{"compound": "monoclinic RaSrP6", "space_group": "Cm, No. 8", "method": "r²SCAN", "hole effective mass along [010] [m_e]": 0.20, "hole band mass in a direction inclined at 2° to [100] [m_e]": 0.39, "mh* (2° from c*) [m_e]": 15}
{"compound": "SrCoO2Br", "space_group": "Cmcm", "method": "r²SCAN+U", "hole effective mass along the c axis [m_e]": 3.1, "hole effective mass along the a axis [m_e]": 3.9}
{"compound": "monoclinic Sr2BiSbO6", "space_group": "C2/m, No. 12", "method": "r²SCAN", "hole effective mass along [010] [m_e]": 0.73, "effective hole mass along a direction tilted 3° from the c axis [m_e]": 0.83, "hole effective mass at 3° from the a* axis [m_e]": 5.8}
{"compound": "Na2CoAuH6", "space_group": "P-3m1", "method": "r²SCAN", "in-plane (ab) hole effective mass [m_e]": 2.0, "hole effective mass along the c axis [m_e]": 0.75}
{"compound": "orthorhombic BaPtS2", "space_group": "Cmcm, No. 63", "method": "r²SCAN+rVV10", "hole effective mass along the c axis [m_e]": 0.27, "hole effective mass along the a axis [m_e]": 7.7}
{"compound": "orthorhombic SrDy2S4", "space_group": "Pnma, No. 62", "method": "r²SCAN", "hole effective mass along the a axis [m_e]": 0.51, "hole effective mass along the c axis [m_e]": 1.4, "hole effective mass along [010] [m_e]": 2.5}
{"compound": "triclinic KGaSn2F8", "space_group": "P-1, No. 2", "method": "r²SCAN", "effective hole mass along a direction tilted 6° from the c axis [m_e]": 1.0, "mh* (12° from b*) [m_e]": 2.6, "hole effective mass at 11° from the a* axis [m_e]": 5.7}
{"compound": "tetragonal SrNbO2N", "space_group": "P4mm, No. 99", "method": "r²SCAN", "in-plane (ab) hole effective mass [m_e]": 12, "hole effective mass along the c axis [m_e]": 0.23}
{"compound": "tetragonal AgGaGeO4", "space_group": "I-4, No. 82", "method": "r²SCAN", "in-plane (ab) hole effective mass [m_e]": 3.2, "hole effective mass along the c axis [m_e]": 12}
{"compound": "rhombohedral Li7Cu2N3", "space_group": "R-3m, No. 166", "method": "r²SCAN", "in-plane (ab) hole effective mass [m_e]": 2.3, "hole effective mass along the c axis [m_e]": 1.2}
{"compound": "tetragonal Cs4AuSF", "space_group": "I4mm, No. 107", "method": "r²SCAN+rVV10", "in-plane (ab) hole effective mass [m_e]": 5.1}
{"compound": "rhombohedral YAgTeS", "space_group": "R-3m, No. 166", "method": "r²SCAN+rVV10", "in-plane (ab) hole effective mass [m_e]": 0.73, "hole effective mass along the c axis [m_e]": 4.4}
{"compound": "hexagonal Cs2TcH9", "space_group": "P-62m, No. 189", "method": "r²SCAN", "in-plane (ab) hole effective mass [m_e]": 25, "hole effective mass along the c axis [m_e]": 11}
{"compound": "rhombohedral Na2BaPbCl6", "space_group": "R3, No. 146", "method": "r²SCAN+rVV10", "in-plane (ab) hole effective mass [m_e]": 5.3, "hole effective mass along the c axis [m_e]": 12}
{"compound": "Li2O2", "space_group": "Immm", "method": "r²SCAN", "hole effective mass along the a axis [m_e]": 1.2, "hole effective mass along [010] [m_e]": 2.4, "hole effective mass along the c axis [m_e]": 6.5}
{"compound": "orthorhombic CH5N3", "space_group": "P212121, No. 19", "method": "r²SCAN+rVV10", "hole effective mass along the a axis [m_e]": 4.0, "hole effective mass along [010] [m_e]": 4.9, "hole effective mass along the c axis [m_e]": 5.7}